Calculated properties

| crystal | space group | functional | largest local spin moment inside an integration sphere [Bohr magnetons] |
|---|---|---|---|
| MnSbS₂Br | C2/m | r2SCAN+rVV10 | 4.38 |
| Tl₂Ag₂PuTe₄ | C2/m | r2SCAN+rVV10 | 4.72 |
| Bi₂MnRuO₈ | Cmmm | r2SCAN+U | 3.56 |
| MnFeBr₆ | C2/c | r2SCAN+U+rVV10 | 4.01 |